Calculated properties

Crystal, Symmetry, Method, Remark, Result
EuF2, Fm-3m, r²SCAN+rVV10, -, cell volume V 192.6 Å³; number of atoms in the cell 12
Al2In3P4Sb, "R3m, rhombohedral", PET-OMat-S (machine-learned potential), -, "cell volume V (hexagonal axes, 30 atoms) 770.2 Å³; volume per atom 25.67 Å³"
Co3Si8V, "Cmmm, orthorhombic", PET-OMat-S (machine-learned potential), doubtful: it relaxed to a cell whose proportions differ from the given one's by over 8%, cell volume V 326.6 Å³; number of atoms in the cell 24; volume per atom 13.61 Å³
scheelite-type lanthanum arsenate, -, MACE-MPA-0+D3(BJ) (machine-learned potential), -, cell volume V 321.4 Å³; number of atoms in the cell 24
AgCuO3P, "Pc, monoclinic", HSE06, -, cell volume V 390.5 Å³; number of formula units Z 4
FeNi6Pd2, "C2/m, monoclinic", PET-OMat-S (machine-learned potential), -, cell volume V 215.4 Å³; number of formula units Z 2
CoPb2, "I4/mcm, tetragonal", r2SCAN, -, cell volume V (12 atoms) 247.8 Å³; volume per atom 20.65 Å³
Au4La2SnZn, "P-3m1, trigonal", r2SCAN, -, cell volume V 185.8 Å³; number of formula units Z 1